With PET-OMAD-S (machine-learned potential), we obtain for TiAl2 in Cmmm a conventional cell volume of 186.6 Å³, a number of atoms in the cell of 12 and a volume per atom of 15.55 Å³.

Calculations on CeSn in P63/mmc with HSE03 yield a volume of the unit cell (4 atoms) of 128.3 Å³.

With PBE+D3(BJ), we obtain for MoSeTe in Pm a unit cell volume (Z = 4) of 265.2 Å³.

With MACE-MPA-0 (machine-learned potential), we obtain for Ba3HfTiMnO9 in P3m1 a volume of the conventional unit cell (15 atoms) of 202.1 Å³.

With DFT (PBE), we obtain for Hf3GaC in Pm-3m a unit cell volume (Z = 1) of 88.15 Å³.

With DFT (PBEsol), we obtain for TaMo2CN2 in P3m1 a volume of the unit cell of 61.73 Å³, a number of formula units Z of 1 and a volume per atom of 10.29 Å³.

With r2SCAN meta-GGA, we obtain for Ba3Nb2O7 in I4/mmm a conventional cell volume of 362.9 Å³, a number of atoms in the cell of 24 and a volume per atom of 15.12 Å³.

Calculations on Nb3Al8 in C2/m with DFT (PBE) yield a unit cell volume (22 atoms) of 357.0 Å³.

With GFN1-xTB (tight binding), we obtain for NbMo3Se8 in Pmm2 (remark: doubtful: it relaxed to a cell whose proportions differ from the given one's by over 8%) a unit cell volume (Z = 1) of 230.8 Å³.

Calculations on Rb3Pb2NiF9 in P-3m1 with r2SCAN+U yield a unit-cell volume (15 atoms) of 278.7 Å³.

Calculations on rock-salt carborundum with non-SCC DFTB (tight binding) yield a unit cell volume of 91.10 Å³ and a number of atoms in the cell of 8.

Calculations on ordered ScTe0.8Se0.2 in I4/mmm with r2SCAN+rVV10 yield a unit cell volume of 486.2 Å³ and a number of atoms in the cell of 20.

With DFT (PBEsol), we obtain for lithium aluminum hexafluoride in R-3 a unit cell volume (hexagonal axes) of 282.0 Å³ and a number of formula units Z of 3.

Calculations on KPt2Ga in P-3m1 with r2SCAN meta-GGA yield a unit-cell volume of 107.2 Å³, a number of formula units Z of 1 and a volume per atom of 26.80 Å³.

Calculations on ZrGeO4 in I41/amd with SCAN+rVV10 yield a unit cell volume (Z = 4) of 281.5 Å³.

With r2SCAN meta-GGA, we obtain for La4YCu5 in P4/mmm a volume of the conventional unit cell of 235.2 Å³ and a number of formula units Z of 1.